C₁₀H₉N₃O₂S₂ (space group P-1); r2SCAN+rVV10; electron density-of-states effective mass: 5.8 m0; effective density of states for electrons at T = 300 K: 3.5e+20 cm^-3; spacing of the two lowest CBs: 0.07 eV; effective mass of holes: 4.0 m0; effective hole mass for density of states calculations: 5.5 m0; effective density of states for holes at T = 300 K: 3.2e+20 cm^-3
rock-salt YSb (space group Fm-3m), Sb 3d core level, reference: antimony, in space group 166; r²SCAN; core-level binding energy referenced to the Fermi level: 526.90 eV; binding energy shift ΔEB: -1.30 eV; initial-state contribution to the core-level shift: -1.54 eV; core-level shift due to final-state effects: 0.24 eV